compound; symmetry; lab value; functional; result
Sn2TeS6; #162; -; PBE; "density 3.63 g/cm³; energy above competing phases 33 meV/atom; cohesive energy 3.24 eV/atom"
Y2MgFeO6; P21/c; -; r2SCAN+U; density 5.29 g/cm³
Mn3Fe2CrO8; R3m; -; r2SCAN+U; "density 4.89 g/cm³; energy above competing phases 146 meV/atom"
CsKSnClF3; #12; -; r2SCAN+rVV10; "density 3.43 g/cm³; energy above competing phases 68 meV/atom; cohesive energy 3.87 eV/atom"
WOsB; #62; -; PBE; "density 17.54 g/cm³; energy above competing phases 211 meV/atom; cohesive energy 7.72 eV/atom; states at Fermi level 0.62 per eV per atom"
CrPS; #198; -; PBE; "density 3.92 g/cm³; energy above competing phases 133 meV/atom; cohesive energy 3.99 eV/atom"
Th3Si5; P-62m; Th3Si5 (hexagonal, P6/mmm): density = 7.91 g/cm³ (theoretical (X-ray) density); r2SCAN+rVV10; "density 8.01 g/cm³; cohesive energy 6.05 eV/atom; states at Fermi level 0.564 per eV per atom"
CdAlCl4; #147; -; r2SCAN+rVV10; "density 2.92 g/cm³; energy above competing phases 12 meV/atom; cohesive energy 3.30 eV/atom"
BaCuAuO4; #12; -; r2SCAN; "density 6.61 g/cm³; energy above competing phases 61 meV/atom; cohesive energy 4.23 eV/atom"
Tl2FeCl5; #123; -; r2SCAN+U+rVV10; density 4.74 g/cm³
ErOI; #129; -; optB86b-vdW; density 7.47 g/cm³
MgSiF6 (magnesium hexafluorosilicate); #102; -; r2SCAN; "density 3.16 g/cm³; energy above competing phases 38 meV/atom; cohesive energy 5.03 eV/atom"